First-principles data

Sc2MnCuC (#123) was studied in GGA-PBEsol (remark: not the ground state), where its cell volume equals 73.38 Å³ and its number of atoms in the cell equals 5.